compound, space group, functional, remark, formation energy per atom [eV per atom]
Cu₂HgGeSSe₃, "Cm, monoclinic", LDA, doubtful: it includes the strain energy of another functional's geometry, -0.27